DFT results

| formula | symmetry | system | theory | remark | result |
|---|---|---|---|---|---|
| GeSe<sub>2</sub>O<sub>6</sub> | No. 14 | V<sub>Ge</sub>, in the growth regime where the defect forms most readily | r2SCAN with HSE06 band edges | - | formation energy in the +4 charge state with the Fermi level at the valence band maximum 3.91 eV; formation energy in the +3 charge state with the Fermi level at the valence band maximum 3.94 eV; formation energy in the +2 charge state with the Fermi level at the valence band maximum 4.11 eV; formation energy in the +1 charge state with the Fermi level at the valence band maximum 4.92 eV; formation energy in the 0 charge state with the Fermi level at the valence band maximum 6.32 eV; formation energy in the -1 charge state with the Fermi level at the valence band maximum 8.97 eV |
| MgCdTe2 | Pmn21 | Li on Mg's site, in the growth that favours it most | r2SCAN+rVV10 with HSE06 band edges | further charges may be stable | formation energy in the +1 charge state with the Fermi level at the valence band maximum 1.10 eV; formation energy in the 0 charge state with the Fermi level at the valence band maximum 1.00 eV; formation energy in the -1 charge state with the Fermi level at the valence band maximum 1.31 eV |
| TiBa<sub>4</sub>N<sub>4</sub> | No. 2 | Al<sub>Ti</sub>, atomic chemical potentials pinned by the products of host decomposition | r2SCAN with HSE06 band edges | - | formation energy in the +2 charge state with the Fermi level at the valence band maximum 0.44 eV; formation energy in the -1 charge state with the Fermi level at the valence band maximum 1.78 eV |
| SrSeO3 | P21/c | Sr vacancy, in the growth that favours it most | r2SCAN+rVV10 with HSE06 band edges | - | formation energy in the +1 charge state with the Fermi level at the valence band maximum 3.58 eV; formation energy in the 0 charge state with the Fermi level at the valence band maximum 3.93 eV; formation energy in the -1 charge state with the Fermi level at the valence band maximum 4.35 eV; formation energy in the -2 charge state with the Fermi level at the valence band maximum 6.01 eV |
| SrGa2Si2O8 | C2/c | Cr on Ga's site, site 8f at 0.13 0.07 0.88, in the growth that favours it most | r2SCAN with HSE06 band edges | - | formation energy in the +3 charge state with the Fermi level at the valence band maximum -3.06 eV; formation energy in the +2 charge state with the Fermi level at the valence band maximum -2.84 eV; formation energy in the +1 charge state with the Fermi level at the valence band maximum -1.72 eV; formation energy in the 0 charge state with the Fermi level at the valence band maximum 1.54 eV; formation energy in the -1 charge state with the Fermi level at the valence band maximum 6.18 eV; formation energy in the -2 charge state with the Fermi level at the valence band maximum 11.77 eV |
| Bi<sub>6</sub>TeO<sub>12</sub> | No. 148 | H<sub>i</sub>, in the growth regime where the defect forms most readily | r2SCAN+rVV10 with HSE06 band edges | further charges may be stable | formation energy in the +1 charge state with the Fermi level at the valence band maximum -1.36 eV; formation energy in the -1 charge state with the Fermi level at the valence band maximum 3.36 eV |
| Zr<sub>3</sub>O<sub>3</sub>N<sub>2</sub> | No. 63 | Zr<sub>i</sub>, in the growth regime where the defect forms most readily | r2SCAN with HSE06 band edges | further charges may be stable | formation energy in the +4 charge state with the Fermi level at the valence band maximum -7.27 eV; formation energy in the +3 charge state with the Fermi level at the valence band maximum -4.73 eV; formation energy in the +2 charge state with the Fermi level at the valence band maximum -1.85 eV; formation energy in the +1 charge state with the Fermi level at the valence band maximum 1.06 eV; formation energy in the 0 charge state with the Fermi level at the valence band maximum 4.25 eV |
| Bi<sub>2</sub>NdO<sub>4</sub>Br | No. 123 | F<sub>O</sub>, in the growth regime where the defect forms most readily | r2SCAN with HSE06 band edges | - | formation energy in the +1 charge state with the Fermi level at the valence band maximum -1.81 eV; formation energy in the 0 charge state with the Fermi level at the valence band maximum 0.33 eV |
| Zr2N2Se | P63/mmc | S on N's site, in the growth that favours it most | r2SCAN with HSE06 band edges | - | formation energy in the +1 charge state with the Fermi level at the valence band maximum 0.71 eV; formation energy in the 0 charge state with the Fermi level at the valence band maximum 1.86 eV |
| Bi<sub>12</sub>SiO<sub>20</sub> | No. 197 | Al<sub>Si</sub>, in the growth regime where the defect forms most readily | r2SCAN with HSE06 band edges | - | formation energy in the +1 charge state with the Fermi level at the valence band maximum 1.35 eV; formation energy in the 0 charge state with the Fermi level at the valence band maximum 1.38 eV; formation energy in the -1 charge state with the Fermi level at the valence band maximum 1.82 eV |
| In<sub>2</sub>Zn<sub>3</sub>S<sub>6</sub> | No. 156 | V<sub>S</sub>, 1a position (0, 0, 0.56), optimal growth conditions for forming this defect | r2SCAN+rVV10 with HSE06 band edges | further charges may be stable; The perfect crystal gains by a distortion that a defect or a carrier set off in another calculation, so it is probably unstable at 0 K, and these numbers are for the undistorted form | formation energy in the +2 charge state with the Fermi level at the valence band maximum 0.79 eV |
| Ruddlesden–Popper In<sub>2</sub>La<sub>2</sub>BaO<sub>7</sub> | - | K<sub>Ba</sub>, in the growth regime where the defect forms most readily | r2SCAN with HSE06 band edges | further charges may be stable | formation energy in the +1 charge state with the Fermi level at the valence band maximum 1.68 eV; formation energy in the 0 charge state with the Fermi level at the valence band maximum 1.43 eV; formation energy in the -1 charge state with the Fermi level at the valence band maximum 2.03 eV |
| Al7BN8 | Cm | N on Al's site, site 4b at 0.26 0.25 0.51, in the growth that favours it most | r2SCAN with HSE06 band edges | further charges may be stable | formation energy in the +2 charge state with the Fermi level at the valence band maximum 3.58 eV; formation energy in the +1 charge state with the Fermi level at the valence band maximum 5.50 eV; formation energy in the 0 charge state with the Fermi level at the valence band maximum 8.02 eV; formation energy in the -1 charge state with the Fermi level at the valence band maximum 10.77 eV; formation energy in the -2 charge state with the Fermi level at the valence band maximum 15.08 eV |
| MoY<sub>6</sub>O<sub>12</sub> | No. 148 | H<sub>i</sub>, in the growth regime where the defect forms most readily | r2SCAN with HSE06 band edges | further charges may be stable | formation energy in the +1 charge state with the Fermi level at the valence band maximum -2.00 eV; formation energy in the 0 charge state with the Fermi level at the valence band maximum 0.61 eV; formation energy in the -1 charge state with the Fermi level at the valence band maximum 5.21 eV |
| BaCu₂F₂Se₂Sr | P4mm | magnesium at the copper position, Δμ at the growth limit of lowest defect ΔHf | r2SCAN with HSE06 band edges | further charges may be stable | formation energy in the +1 charge state with the Fermi level at the valence band maximum 0.80 eV; formation energy in the -1 charge state with the Fermi level at the valence band maximum 5.39 eV |
| ZnCdTe<sub>2</sub> | No. 122 | V<sub>Zn</sub>, in the growth regime where the defect forms most readily | r2SCAN+rVV10 with HSE06 band edges | - | formation energy in the -2 charge state with the Fermi level at the valence band maximum 2.56 eV |
| Ba<sub>3</sub>NF<sub>3</sub> | No. 11 | N<sub>i</sub>, atomic chemical potentials pinned by the products of host decomposition | r2SCAN with HSE06 band edges | - | formation energy in the 0 charge state with the Fermi level at the valence band maximum 0.41 eV; formation energy in the -1 charge state with the Fermi level at the valence band maximum 2.18 eV |
| Sc2CF2 | P-3m1 | O on F's site, in the growth that favours it most | r2SCAN+rVV10 with HSE06 band edges | further charges may be stable | formation energy in the -1 charge state with the Fermi level at the valence band maximum 2.15 eV |
| macedonite (TiPbO<sub>3</sub>) | - | H<sub>i</sub>, in the growth regime where the defect forms most readily | r2SCAN with HSE06 band edges | - | formation energy in the +1 charge state with the Fermi level at the valence band maximum -0.54 eV; formation energy in the -1 charge state with the Fermi level at the valence band maximum 4.89 eV |
| akimotoite (MgSiO<sub>3</sub>) | No. 148 | Ni<sub>Mg</sub>, in the growth regime where the defect forms most readily | r2SCAN with HSE06 band edges | - | formation energy in the +2 charge state with the Fermi level at the valence band maximum -2.60 eV; formation energy in the +1 charge state with the Fermi level at the valence band maximum -1.46 eV; formation energy in the -1 charge state with the Fermi level at the valence band maximum 6.12 eV; formation energy in the -2 charge state with the Fermi level at the valence band maximum 14.12 eV |
| AlInP<sub>2</sub> | No. 115 | P<sub>Al</sub>, in the growth regime where the defect forms most readily | r2SCAN with HSE06 band edges | - | formation energy in the +2 charge state with the Fermi level at the valence band maximum -0.20 eV; formation energy in the +1 charge state with the Fermi level at the valence band maximum 0.80 eV; formation energy in the 0 charge state with the Fermi level at the valence band maximum 2.07 eV; formation energy in the -1 charge state with the Fermi level at the valence band maximum 3.89 eV; formation energy in the -2 charge state with the Fermi level at the valence band maximum 6.21 eV |
| Sr<sub>3</sub>Te<sub>2</sub>S | No. 139 | Te<sub>S</sub>, in the growth regime where the defect forms most readily | r2SCAN+rVV10 with HSE06 band edges | Its formation energy is below zero at every Fermi level, so either the crystal takes up this defect in bulk, or a competing phase that would limit it isn't listed | formation energy in the +2 charge state with the Fermi level at the valence band maximum 0.51 eV; formation energy in the 0 charge state with the Fermi level at the valence band maximum -0.35 eV |
| Mg<sub>4</sub>Bi<sub>2</sub>O<sub>9</sub> | No. 165 | Ni<sub>Mg</sub>, Wyckoff position 4d (1/3, 2/3, 0.02), in equilibrium with the host's decomposition products | r2SCAN with HSE06 band edges | - | formation energy in the +2 charge state with the Fermi level at the valence band maximum -2.09 eV; formation energy in the 0 charge state with the Fermi level at the valence band maximum 1.08 eV |
| WOF<sub>4</sub> | No. 79 | V<sub>O</sub>, in the growth regime where the defect forms most readily | r2SCAN+rVV10 with HSE06 band edges | further charges may be stable | formation energy in the +2 charge state with the Fermi level at the valence band maximum -6.89 eV; formation energy in the +1 charge state with the Fermi level at the valence band maximum -3.72 eV |
| 2H-MoTe2 | P63/mmc | F on Te's site, in the growth that favours it most | r2SCAN+rVV10 with HSE06 band edges | - | formation energy in the +1 charge state with the Fermi level at the valence band maximum 1.15 eV; formation energy in the 0 charge state with the Fermi level at the valence band maximum 1.91 eV; formation energy in the -1 charge state with the Fermi level at the valence band maximum 3.19 eV |
| SiSe2 | P21/c | Se on Si's site, site 4e at 0.12 0.06 0.12, in the growth that favours it most | r2SCAN+rVV10 with HSE06 band edges | further charges may be stable | formation energy in the +2 charge state with the Fermi level at the valence band maximum 0.37 eV; formation energy in the +1 charge state with the Fermi level at the valence band maximum 0.96 eV; formation energy in the 0 charge state with the Fermi level at the valence band maximum 1.50 eV; formation energy in the -1 charge state with the Fermi level at the valence band maximum 3.51 eV; formation energy in the -2 charge state with the Fermi level at the valence band maximum 5.93 eV |
| Sr<sub>3</sub>As<sub>4</sub> | No. 43 | N<sub>As</sub>, 16b lattice site, (x, y, z) = (0.09, 0.33, 0.48), growth limit where this defect forms most easily | r2SCAN+rVV10 with HSE06 band edges | - | formation energy in the +1 charge state with the Fermi level at the valence band maximum 2.18 eV; formation energy in the 0 charge state with the Fermi level at the valence band maximum 2.41 eV; formation energy in the -1 charge state with the Fermi level at the valence band maximum 4.46 eV; formation energy in the -2 charge state with the Fermi level at the valence band maximum 5.66 eV |
| ZrMg<sub>6</sub>O<sub>8</sub> | No. 225 | Zr<sub>i</sub>, in the growth regime where the defect forms most readily | r2SCAN with HSE06 band edges | further charges may be stable; The perfect crystal gains by a distortion that a defect or a carrier set off in another calculation, so it is probably unstable at 0 K, and these numbers are for the undistorted form | formation energy in the +4 charge state with the Fermi level at the valence band maximum -15.88 eV |
| In<sub>2</sub>GeSe | No. 122 | N<sub>Ge</sub>, in the growth regime where the defect forms most readily | r2SCAN+rVV10 with HSE06 band edges | further charges may be stable | formation energy in the +1 charge state with the Fermi level at the valence band maximum 1.08 eV; formation energy in the 0 charge state with the Fermi level at the valence band maximum 1.56 eV |
| TaTlS<sub>3</sub> | No. 62 | H<sub>i</sub>, in the growth regime where the defect forms most readily | r2SCAN with HSE06 band edges | - | formation energy in the +1 charge state with the Fermi level at the valence band maximum -0.11 eV; formation energy in the 0 charge state with the Fermi level at the valence band maximum 0.98 eV; formation energy in the -1 charge state with the Fermi level at the valence band maximum 2.62 eV |
| HP2-SiS<sub>2</sub> | - | S<sub>i</sub>, in the growth regime where the defect forms most readily | r2SCAN with HSE06 band edges | - | formation energy in the +2 charge state with the Fermi level at the valence band maximum 0.54 eV; formation energy in the +1 charge state with the Fermi level at the valence band maximum 0.41 eV; formation energy in the 0 charge state with the Fermi level at the valence band maximum 1.08 eV; formation energy in the -1 charge state with the Fermi level at the valence band maximum 5.15 eV; formation energy in the -2 charge state with the Fermi level at the valence band maximum 8.03 eV |
| MgCaP<sub>2</sub>O<sub>7</sub> | No. 2 | vanadium substitutional on Mg, in the growth regime where the defect forms most readily | r2SCAN with HSE06 band edges | further charges may be stable | formation energy in the +2 charge state with the Fermi level at the valence band maximum -4.50 eV; formation energy in the +1 charge state with the Fermi level at the valence band maximum -3.02 eV; formation energy in the 0 charge state with the Fermi level at the valence band maximum 0.35 eV; formation energy in the -1 charge state with the Fermi level at the valence band maximum 7.19 eV; formation energy in the -2 charge state with the Fermi level at the valence band maximum 13.37 eV; formation energy in the -3 charge state with the Fermi level at the valence band maximum 19.14 eV |